r²SCAN + spin-orbit coupling gives In$_{2}$Ag$_{2}$SiSe$_{6}$ (Cc, no. 9) (remark: The undoped crystal's own electrons and holes change the coefficient by 10 μV/K or more up to 10¹⁸ per cm³ at 900 K, and the second set's often at heavier doping and lower temperature too. Those values hang on the gap, and on giving electrons and holes the same relaxation time. r2SCAN usually makes a gap too narrow. HSE06 gives these bands a gap of 1.41 eV) a largest principal value of the undoped σ/τ tensor at 600 K of 0.00093 ×10¹⁸ per Ω m s, a largest principal value of the undoped σ/τ tensor at 900 K of 0.031 ×10¹⁸ per Ω m s, an undoped electrical conductivity over relaxation time along the second principal axis at 600 K of 0.00083 ×10¹⁸ per Ω m s, an undoped electrical conductivity over relaxation time along the second principal axis at 900 K of 0.029 ×10¹⁸ per Ω m s, an undoped σ/τ along the least conducting axis at 600 K of 0.00082 ×10¹⁸ per Ω m s and an undoped σ/τ along the least conducting axis at 900 K of 0.028 ×10¹⁸ per Ω m s.
r²SCAN + spin-orbit coupling predicts that wurtzite cadmium sulphide (P6$_{3}$mc, no. 186) has a σ$_{a}$/τ (undoped, 900 K) of 0.00022 ×10¹⁸ per Ω m s and a ratio of c-axis electrical conductivity to relaxation time at 900 K without doping of 0.00023 ×10¹⁸ per Ω m s.